DFT results

LaRhGa3 [I4mm, No. 107]
functional: PET-OMAD-S (machine-learned potential)
shear modulus (Hill average): 21.67 GPa
Young's modulus (Hill average): 60.04 GPa
elastic constant C11: 109.1 GPa
elastic constant C12: 70.79 GPa
elastic constant C13: 72.52 GPa
elastic constant C33: 143.5 GPa

CsFeS2O8 [P-3, No. 147]
functional: GGA-PBEsol
remark: not the ground state
shear modulus (Hill average): 19.95 GPa
Young's modulus (Hill average): 47.68 GPa
elastic constant C11: 67.55 GPa
elastic constant C12: 6.28 GPa

Ba3SrO3 [R3m, No. 160]
functional: N12
shear modulus (Hill average): 11.27 GPa
Young's modulus (Hill average): 30.62 GPa
highest zone-centre vibration of the computed cell: 341.9 cm⁻¹
energy of mixing from Ba4O3 and Sr4O3 in the P-43m structure: 7.142 meV/atom
Poisson's ratio (Hill average): 0.359
longitudinal speed of sound in a polycrystal: 3.422 km/s

YGaO2Se [P4mm, No. 99]
functional: SevenNet-0 (machine-learned potential)
shear modulus (Hill average): 35.93 GPa
Young's modulus (Hill average): 94.53 GPa
elastic constant C11: 151.4 GPa
elastic constant C12: 76.11 GPa
elastic constant C13: 45.85 GPa
elastic constant C33: 136.9 GPa

KNaZn2P2 [P4mm]
functional: LDA
shear modulus (Hill average): 23.70 GPa
Young's modulus (Hill average): 59.24 GPa
elastic constant C11: 110.9 GPa
elastic constant C12: 18.66 GPa
elastic constant C13: 22.34 GPa

BeAg2TiSe4 [I-42m, No. 121]
functional: SevenNet-l3i5 (machine-learned potential)
shear modulus (Hill average): 10.92 GPa
Young's modulus (Hill average): 30.60 GPa
elastic constant C11: 58.94 GPa
elastic constant C12: 44.64 GPa
elastic constant C13: 48.24 GPa
elastic constant C33: 72.34 GPa

Ag3AuSn2S4Te2 [P1, No. 1]
functional: PET-OMAD-S+D3(BJ) (machine-learned potential)
shear modulus (Hill average): 9.74 GPa
Young's modulus (Hill average): 26.73 GPa
highest zone-centre vibration of the computed cell: 366.9 cm⁻¹
Poisson's ratio (Hill average): 0.372
longitudinal speed of sound in a polycrystal: 2.725 km/s
transverse speed of sound in a polycrystal: 1.229 km/s

Na3Ag3As2 [R-3m, No. 166]
functional: PET-OMat-S+D3(BJ) (machine-learned potential)
shear modulus (Hill average): 13.28 GPa
Young's modulus (Hill average): 35.57 GPa
elastic constant C11: 68.98 GPa
elastic constant C12: 22.26 GPa
elastic constant C13: 22.50 GPa
elastic constant C33: 59.96 GPa